Simulation summary

GeCl3 (space group R-3) by r2SCAN+D4 => net magnetic moment 0.00 μB/formula unit
Mg₅PrLu₂ (space group I4/mmm, tetragonal) by mBEEF (remark: another spin order may be lower) => net magnetic moment 2.61 μB/formula unit
Mn₃NiPd₂As₃ (space group Amm2, orthorhombic) by r2SCAN meta-GGA => net magnetic moment 0.00 μB/formula unit
Y2Mg3Sb4 (space group P-3m1) by r2SCAN meta-GGA => net magnetic moment 0.00 μB/formula unit
CrSnS2 (space group R-3m) by AM05 (remark: not the ground state) => net magnetic moment 2.83 μB/formula unit
CaLa₃Mn₃I (space group R-3m, rhombohedral) by DFT (PBE) => net magnetic moment 9.8 μB/formula unit
In2GaSiSe3 (space group P-3m1) by HSE06+D3 => net magnetic moment 0.00 μB/formula unit
K₂SrTiO₄ (space group I-4, tetragonal) by r2SCANh => net magnetic moment 0.00 μB/formula unit
CeB₂ (space group P6/mmm, hexagonal) by DFT (PBE) => net magnetic moment 0.00 μB/formula unit
Li₃CoAs₂O₈ (space group P2₁/c, monoclinic) by PBE+U (remark: another spin order may be lower) => net magnetic moment 2.00 μB/formula unit
CaTiO(PO4) (space group C2/c) by r2SCAN+U => net magnetic moment 0.00 μB/formula unit
β-FeSe (space group P4/nmm, tetragonal) by revPBE (remark: in its own antiferromagnetic order) => net magnetic moment 0.00 μB/formula unit